[r²SCAN+U] Li4FeP6O18 in P1: heat of formation = -2.4 eV per atom
[r2SCAN] α-magnesium pyrovanadate in P2₁/c, at 300 K: lattice heat conductivity = 6.9 W/(m K), isotopically pure lattice thermal conductivity = 6.9 W/(m K), phonon thermal conductivity for a grain size of 100 nm = 4.4 W/(m K), thermal diffusivity of the lattice = 2.7 mm²/s, volumetric heat capacity at constant volume = 2.53 MJ/(m³ K), heat-capacity-weighted relative anharmonic linewidth (% of phonon frequency) = 1.4
[r2SCAN] KCu3Se2 in C2/m: V_zz(K) = -1.14 ×10²¹ V/m², quadrupole asymmetry parameter for potassium = 0.09, magnitude of C_Q(K) = 1.66 MHz, highest zero-field quadrupole resonance frequency of the K nuclei = 0.833 MHz
[r2SCAN] PtSnS in P2₁3, (210)-oriented surface: specific surface energy = 1.1 J/m²
[r2SCAN] CaAg₂S₂ in P3̄m1: DOS effective mass m_d* of the conduction band = 0.21 mₑ, effective conduction band density of states (300 K) = 2.5e+18 cm^-3, CB1–CB2 separation = 2.19 eV, hole eff. mass = 0.98 mₑ, hole density-of-states effective mass = 3.6 mₑ, effective DOS N_v (T = 300 K) = 1.7e+20 cm^-3
[PBEsol] Mg₃BeP₂N₆ in P1: polycrystalline longitudinal sound velocity = 9.796 km s⁻¹, isotropic aggregate V_S = 5.562 km s⁻¹, Debye temperature from elastic wave velocities = 853.3 K
[r²SCAN + spin-orbit coupling] Hg3CdS4 in I-42m, electrons (remark: The undoped crystal's own electrons and holes change the coefficient by 10 μV/K or more up to 10¹⁸ per cm³ at 600 K and up to 10¹⁹ at 900 K, and the second set's often at heavier doping and lower temperature too. Those values hang on the gap, and on giving electrons and holes the same relaxation time. r2SCAN usually makes a gap too narrow. HSE06 gives these bands a gap of 0.82 eV): Seebeck coefficient at 900 K and a carrier concentration of 1e+18 cm⁻³ = -98 uV/K, Seebeck coefficient at 900 K and a carrier concentration of 1e+19 cm⁻³ = -115 uV/K
[r2SCAN] Ba2Ag5CmS6 in C2/m: m_h* along b = 0.63 mₑ, hole mass 19° off [101̄] = 1.5 mₑ, hole mass 7° off [101] = 2.6 mₑ
[HSE12+SOC] SrMgAuSi₂ in F222: volume per atom = 20 Å³ per atom
[r2SCAN] thorium (Th) in Im3̄m: unscreened plasma energy of the conduction electrons = 6.56 eV, lowest bulk plasmon energy = 11.67 eV, −Re(ε)/Im(ε) at a wavelength of 633 nm = 0.78, solar absorptance of an opaque sample = 20 %, light transmittance τ_v of a 10 nm layer = 12 %, average imaginary part of the interband relative permittivity (800–2500 nm) = 85
[r2SCAN] Pd₅Pt₅In₂ in C2/m: σ_abs/V for a small spherical nanoparticle in water at λ = 400–700 nm = 17 μm²/μm³, σ_abs/V for a small spherical nanoparticle in water at λ = 700–1350 nm = 3.7 μm²/μm³
[r2SCAN] Nb₁₁Ru in Immm: bulk elastic modulus = 186 GPa
[PET-OMat-S (machine-learned potential)] In4AlP5 in I-4m2: volume per atom = 25 Å³ per atom
[r2SCAN] Ti5Sn3 in P63/mcm, at 300 K: phonon frequency below which 50% of the heat is carried = 68 cm⁻¹, phonon frequency below which 90% of the heat is carried = 178 cm⁻¹
[r2SCAN] Li₃AgCl₄ in Pmn2₁: DOS effective mass m_d* of the conduction band = 0.51 mₑ, effective conduction band density of states (300 K) = 9.2e+18 cm^-3, CB1–CB2 separation = 1.27 eV, hole eff. mass = 4.4 mₑ, hole density-of-states effective mass = 17 mₑ, effective DOS N_v (T = 300 K) = 1.8e+21 cm^-3
[r2SCAN] Mg₇Sn in P6̄m2: ⟨V_Bader⟩(Mg) = 13.1 Å^3, ⟨V_Bader⟩(Sn) = 54.3 Å^3